- MgRu2O6 [P-31m]: r2SCAN meta-GGA average on-site harmonic force constant for magnesium 103 N/m, average on-site harmonic force constant for ruthenium 463 N/m, average on-site harmonic force constant for oxygen 213 N/m
- ZnMn2CrO6 [P1, #1]: r2SCAN+U stiffness coefficient c11 340 GPa, stiffness coefficient c12 165 GPa, stiffness coefficient c13 131 GPa, stiffness coefficient c22 333 GPa, stiffness coefficient c23 128 GPa, stiffness coefficient c33 291 GPa
- MgHg2Te3 [Cc, #9]: HSE06 hybrid DFT calculated Eg (direct) 1.05 eV, calculated fundamental gap including spin–orbit effects 0.76 eV
- Ga5AlAs4Bi2 [P3m1, #156]: r2SCAN meta-GGA frequency of the lowest Γ-point optical mode (negative values denote imaginary frequencies) 25.77 1/cm, average lattice thermal conductivity at 300 K 11.28 W/(m K), κL perpendicular to c at 300 K 14.60 W/(m K), isotopically pure lattice thermal conductivity κ_pure at 300 K, averaged over x, y and z 11.39 W/(m K)
- RbSrCdCl5 [C2/c, #15]: r2SCAN+rVV10 energy above the convex hull 95 meV/atom, cohesive energy 3.48 eV per atom, D_calc 2.92 g cm⁻³
- Sr0.476Ba0.524TiO3 [Pm-3m, #221], disordered solid solution: r2SCAN meta-GGA (remark: The cell didn't keep the structure that is given, since the atoms of one kind of site moved 0.11 Å together, so its values are those of a distorted form) average Sr–O bond length 2.79 Å, average Ba–O bond length 2.82 Å
- Zr3TaC4 [Pm-3m, #221]: r2SCAN meta-GGA C_abs/V of a small sphere in water (400–700 nm) 11 μm²/μm³, C_abs/V of a small sphere in water (700–1350 nm) 11 μm²/μm³
- Fr5AuBr4(100) [I4/mmm, #139], 7.8 Å film: r2SCAN meta-GGA surface energy σ 0.19 J/m^2
- RbCoBr3 [P6_3/mmc, #194]: r2SCAN+U+rVV10 asymptotic Curie temperature -39 K
- MgAg3 [P6_3/mmc, #194]: HSE06 hybrid DFT (remark: doubtful: it includes the strain energy of another functional's geometry) formation enthalpy -0.15 eV per atom
- NaFeF6 [R-3, #148]: HSE06 hybrid DFT magnetic moment per atom 0.38 μB per atom
- ZrCl4 [I-42m], at 4 GPa: HSE06+D3 frequency of the lowest Γ-point optical mode (negative values denote imaginary frequencies) 89.87 1/cm
- Cd8SSeTe6 [R3m, #160], neutral S_Te (site 4 of 6), 48-atom cell, from the pure elements: PET-OMAD-S (machine-learned potential) energy of formation -0.40 eV
- AgCu2SbSe4(102) [I-42m, #121], terminated by 2 Se, with AgCu2Sb beneath: r2SCAN meta-GGA work function φ 5.43 eV
- CaCuSn [P63/mmc]: r2SCAN meta-GGA degree of current spin polarization (negative when minority-spin dominated) 0.00 %, smallest unscreened plasma frequency for any polarisation direction 4.31 eV, max. eigenvalue of the ωp tensor 6.61 eV, resistivity–MFP product 13.1 10⁻¹⁶ Ω m², resistivity–mean free path product along the most favorable axis 8.3 10⁻¹⁶ Ω m², ρ0λ along the worst transport axis 18.4 10⁻¹⁶ Ω m²
- CaLa2Sn [P4/mmm]: r2SCAN meta-GGA DOS at EF with SOC 1.01 per eV per atom
- TlMgRuF6 [Cm]: r2SCAN shifted to the HSE06 gap calculated absorption onset energy minus bandgap 0.01 eV, photon energy at which the direct absorption coefficient reaches 10 μm⁻¹ 2.95 eV, coefficient of direct absorption for 589 nm light 0.00 per μm, ideal solar cell efficiency for a 0.5 μm thick absorber with direct absorption only 5.1 %
- NiAl2S4 [C2/m]: HSE06 hybrid DFT maximum atom-resolved spin moment 1.455 μB
- TiAl4 [I4/m]: r2SCAN+D3(BJ)-ATM+SOC electronic DOS in a window of about ±0.2 eV centered on the Fermi energy 0.600 states/eV per atom
- VNiRuAl [F-43m]: r2SCAN meta-GGA λ at the reflectance dip 550 nm, reflectivity at the dip wavelength 49 %
- BaSr2Fe2O6 [I4/mmm, #139]: r2SCAN+U mean phonon frequency ⟨ω⟩ for Ba atoms 114 1/cm, mean phonon frequency ⟨ω⟩ for Sr atoms 134 1/cm, mean phonon frequency ⟨ω⟩ for Fe atoms 267 1/cm, mean phonon frequency ⟨ω⟩ for O atoms 357 1/cm
- LaScOTe2 [P4/nmm, #129]: r2SCAN meta-GGA D_calc 5.738 g cm⁻³, mean distance to the closest neighbouring atom 2.637 Å, unit cell dimension a 4.183 Å, unit-cell parameter c 15.05 Å, mean first-shell distance at the Te site 2.955 Å
- PtPd2Cd [P4/mmm]: DFT-LDA Debye characteristic temperature from elastic data 257.5 K
- columbite-type NiV2O6: r2SCAN+U dω/dP of the highest-frequency phonon 2.5 cm-1/GPa, −∂ln ν/∂ln V for the topmost phonon mode 0.46, smallest Gruneisen parameter of phonon modes at 50 cm-1 and above -0.13, bulk modulus (K) 168 GPa
- MgAg2SnS4 [P-42m]: SevenNet-l3i5 (machine-learned potential) formation enthalpy -0.54 eV per atom
- WB2 [R-3m, #166]: r2SCAN meta-GGA magnetic moment per atom 0.00 μB per atom
- BiAuOTe(001) [P4/nmm, #129], terminated by a half-occupied layer of Au, with Te beneath, from the bulk band edges: HSE06 hybrid DFT CBM depth below vacuum 4.75 eV
- Y4AlSi3 [Pmm2]: r2SCAN meta-GGA EFG tensor eigenvalue Vzz for Al 1.30 ×10²¹ V/m², EFG asymmetry parameter η at the Al site 0.80, modulus of the aluminum nuclear quadrupole coupling e²Qq/h 4.60 MHz, highest Al NQR frequency 1.26 MHz
- Au5ZnGa [Cmcm]: r2SCAN meta-GGA density of states at the Fermi energy 0.27 per eV per atom
- CsSb5S8 [Cm, #8]: HSE06 with spin-orbit coupling where it matters, at 300 K HSE06 hole DOS mass 3.56 m_0
- Rb4BeO3 [P-1, #2]: r2SCAN meta-GGA K0 32 GPa
- NaIn3Cr2Cl9 [C2/m, #12]: r2SCAN+U+rVV10 shifted to the HSE06 gap calculated absorption onset energy minus bandgap 0.02 eV, photon energy at which the direct absorption coefficient reaches 10 μm⁻¹ 0.73 eV, coefficient of direct absorption for 589 nm light 1.9 per μm, ideal solar cell efficiency for a 0.5 μm thick absorber with direct absorption only 14.3 %